Q: What does SOGGA give for Zr2Co (I4/mmm) (remark: another spin order may be lower)?
A: The net moment per formula unit is 0.63 μB.

Q: What does PW91 give for IrCo2Ni (Pmmm) (remark: not the ground state)?
A: The net moment per formula unit is 4.37 μB.

Q: What does PBE give for KCaAlF6 (P42/mmc)?
A: The net moment per formula unit is 0.00 μB.

Q: What does r²SCAN give for Ti3Rh2Ag (P4/mmm) (remark: another spin order may be lower)?
A: The net moment per formula unit is 2.02 μB.

Q: What does HSEsol give for In4SnTeBr4 (Imm2)?
A: The net moment per formula unit is 0.00 μB.

Q: What does r²SCAN give for AuVO2 (R-3m) (remark: another spin order may be lower)?
A: The net moment per formula unit is 1.09 μB.

Task: estimate the r²SCAN+rVV10 result for TaFeAs2 (Pnma).
Answer: net moment per formula unit 2.7 μB

Task: estimate the r²SCAN result for Mn2FeCo2IrAl2 (P-4m2).
Answer: net moment per formula unit 7.01 μB

Task: estimate the r²SCAN result for As2TeSe2 (Cm).
Answer: net moment per formula unit 0.00 μB

Task: estimate the r²SCAN+rVV10 result for Y2TeS2 (Immm).
Answer: net moment per formula unit 0.00 μB

Task: estimate the HSE06 result for FeCo4 (I4/m).
Answer: net moment per formula unit 11.04 μB

Task: estimate the r²SCAN result for Y2O2(SeO3) (P21/c).
Answer: net moment per formula unit 0.00 μB